* Al4Au5Li5Zn6 (space group I4): DFT-r2SCAN unit cell volume (Z = 2) 584.8 Å³
* PtS2 (space group C2/m): r2SCAN+D3(BJ) unit cell volume (Z = 4) 229.6 Å³
* Cs2LiNaSe2 (space group P-4m2): PET-OMat-S (machine-learned potential) unit cell volume 195.5 Å³, number of formula units Z 1
* Ag2BaSn2 (space group P4/nmm): DFT-r2SCAN unit cell volume (Z = 2) 268.6 Å³
* Pd3Fe (space group C2/m): DFT-PBEsol unit cell volume 111.8 Å³, number of atoms in the cell 8
* NbIr3 (space group Pm-3m): optPBE-vdW unit cell volume 61.04 Å³, number of atoms in the cell 4
* NTi (space group I4/mmm): PET-OMAD-S (machine-learned potential) unit cell volume (4 atoms) 37.12 Å³
* K3Nb2O9Ta (space group Cmmm): DFT-PBEsol unit cell volume (30 atoms) 380.0 Å³, volume per atom 12.67 Å³